DFT results

crystal, space group, method, result, experimental value
Pt₄RhB₃, Cc, r²SCAN, energy above hull 66 meV/atom; cohesive energy 6.10 eV/atom; states at Fermi level 0.30 per eV per atom; unenhanced Sommerfeld coefficient 5.60 mJ/(mol K²); density 15.26 g/cm³; formation energy with spin-orbit coupling -0.227 eV/atom, -
CrMn2FeN, P4/mmm, r²SCAN, energy above hull 136 meV/atom; cohesive energy 4.09 eV/atom; states at Fermi level 0.65 per eV per atom; unenhanced Sommerfeld coefficient 7.65 mJ/(mol K²); density 6.38 g/cm³, -
AlIn₂Pd₈, Immm, r²SCAN, energy above hull 79 meV/atom; cohesive energy 4.26 eV/atom; states at Fermi level 0.29 per eV per atom; unenhanced Sommerfeld coefficient 7.6 mJ/(mol K²); density 10.38 g/cm³, -
Mn3Pt12Ag, P4/mmm, r²SCAN, energy above hull 16 meV/atom; cohesive energy 5.43 eV/atom; states at Fermi level 0.78 per eV per atom; unenhanced Sommerfeld coefficient 29.4 mJ/(mol K²); density 17.94 g/cm³; formation energy with spin-orbit coupling -0.363 eV/atom, -
Zn₂Y₃Si₃, Cmcm, r²SCAN, energy above hull 88 meV/atom; cohesive energy 4.35 eV/atom; states at Fermi level 0.48 per eV per atom; unenhanced Sommerfeld coefficient 9.04 mJ/(mol K²); density 4.94 g/cm³, -
vanadium disilicide (VSi2), I4/mmm, r²SCAN, energy above hull 74 meV/atom; cohesive energy 5.06 eV/atom; states at Fermi level 0.38 per eV per atom; unenhanced Sommerfeld coefficient 2.67 mJ/(mol K²); density 4.72 g/cm³, "VSi2 (P6222): Sommerfeld coefficient = 6.06 mJ/(mol K²) (low-temperature specific heat), density = 4.627 g/cm³ (X-ray)"
PdY₃Te₂, C2/m, r2SCAN+rVV10, energy above hull 44 meV/atom; cohesive energy 5.06 eV/atom; states at Fermi level 0.56 per eV per atom; unenhanced Sommerfeld coefficient 7.86 mJ/(mol K²); density 6.28 g/cm³; formation energy with spin-orbit coupling -1.304 eV/atom, -
Co2AgZn9, P4/mmm, r²SCAN, energy above hull 51 meV/atom; cohesive energy 2.14 eV/atom; states at Fermi level 0.27 per eV per atom; unenhanced Sommerfeld coefficient 7.6 mJ/(mol K²); density 8.43 g/cm³, -
Bi₂NiSr, C2/m, r2SCAN+rVV10, energy above hull 76 meV/atom; cohesive energy 3.46 eV/atom; states at Fermi level 0.59 per eV per atom; unenhanced Sommerfeld coefficient 5.56 mJ/(mol K²); density 8.62 g/cm³; formation energy with spin-orbit coupling -0.448 eV/atom, -
PdV₃N, Pm-3m, r²SCAN, energy above hull 29 meV/atom; cohesive energy 5.31 eV/atom; states at Fermi level 0.34 per eV per atom; unenhanced Sommerfeld coefficient 4.05 mJ/(mol K²); density 7.39 g/cm³, -
InZr₂Sb₃, P-4m2, r²SCAN, energy above hull 43 meV/atom; cohesive energy 4.15 eV/atom; states at Fermi level 0.35 per eV per atom; unenhanced Sommerfeld coefficient 4.98 mJ/(mol K²); density 7.64 g/cm³; formation energy with spin-orbit coupling -0.586 eV/atom, -
Al₂Pt₉Zr, P4/mmm, r²SCAN, energy above hull 3 meV/atom; cohesive energy 6.20 eV/atom; states at Fermi level 0.55 per eV per atom; unenhanced Sommerfeld coefficient 15.5 mJ/(mol K²); density 17.26 g/cm³; formation energy with spin-orbit coupling -0.833 eV/atom, -
Ga₃Ni₇, C2/m, r²SCAN, energy above hull 12 meV/atom; cohesive energy 4.41 eV/atom; states at Fermi level 0.49 per eV per atom; unenhanced Sommerfeld coefficient 11.6 mJ/(mol K²); density 9.16 g/cm³, -
TiFe2Pd9, P4/mmm, r²SCAN, energy above hull 7 meV/atom; cohesive energy 4.57 eV/atom; states at Fermi level 0.41 per eV per atom; unenhanced Sommerfeld coefficient 11.6 mJ/(mol K²); density 10.64 g/cm³, -
RhCa₂P, Amm2, r²SCAN, energy above hull 69 meV/atom; cohesive energy 4.18 eV/atom; states at Fermi level 0.29 per eV per atom; unenhanced Sommerfeld coefficient 2.72 mJ/(mol K²); density 3.89 g/cm³, -
Sc4PdAl3, P4/mmm, r²SCAN, energy above hull 22 meV/atom; cohesive energy 4.46 eV/atom; states at Fermi level 0.37 per eV per atom; unenhanced Sommerfeld coefficient 7.04 mJ/(mol K²); density 4.04 g/cm³, -
Ti4Zn2O, Fd-3m, r²SCAN, energy above hull 37 meV/atom; cohesive energy 4.47 eV/atom; states at Fermi level 0.52 per eV per atom; unenhanced Sommerfeld coefficient 8.61 mJ/(mol K²); density 5.84 g/cm³, -
Al₂Au₃Y, Cmmm, r²SCAN, energy above hull 43 meV/atom; cohesive energy 4.27 eV/atom; states at Fermi level 0.35 per eV per atom; unenhanced Sommerfeld coefficient 4.98 mJ/(mol K²); density 10.81 g/cm³; formation energy with spin-orbit coupling -0.699 eV/atom, -
NiRh5Pt6, Immm, r²SCAN, energy above hull 15 meV/atom; cohesive energy 5.53 eV/atom; states at Fermi level 1.33 per eV per atom; unenhanced Sommerfeld coefficient 37.7 mJ/(mol K²); density 16.8 g/cm³; formation energy with spin-orbit coupling -0.041 eV/atom, -
Cu₃PtNi, Pnma, r²SCAN, energy above hull 57 meV/atom; cohesive energy 4.47 eV/atom; states at Fermi level 0.59 per eV per atom; unenhanced Sommerfeld coefficient 7.00 mJ/(mol K²); density 12.18 g/cm³; formation energy with spin-orbit coupling -0.064 eV/atom, -
Zn₂Ni₂Sr₃As₄, P-3m1, r²SCAN, energy above hull 57 meV/atom; cohesive energy 3.49 eV/atom; states at Fermi level 0.43 per eV per atom; unenhanced Sommerfeld coefficient 11.1 mJ/(mol K²); density 5.60 g/cm³, -
In₂TaTi₅, I4/mmm, r²SCAN, energy above hull 20 meV/atom; cohesive energy 4.69 eV/atom; states at Fermi level 0.70 per eV per atom; unenhanced Sommerfeld coefficient 13.20 mJ/(mol K²); density 7.37 g/cm³; formation energy with spin-orbit coupling -0.171 eV/atom, -
Zn₂Th, P6/mmm, r²SCAN, energy above hull 22 meV/atom; cohesive energy 3.26 eV/atom; states at Fermi level 1.08 per eV per atom; unenhanced Sommerfeld coefficient 7.62 mJ/(mol K²); density 9.37 g/cm³; formation energy with spin-orbit coupling -0.312 eV/atom, -
Y₁₀Ge₃Sb₃, P-62m, r²SCAN, energy above hull 28 meV/atom; cohesive energy 4.77 eV/atom; states at Fermi level 0.62 per eV per atom; unenhanced Sommerfeld coefficient 23.5 mJ/(mol K²); density 5.78 g/cm³; formation energy with spin-orbit coupling -0.995 eV/atom, -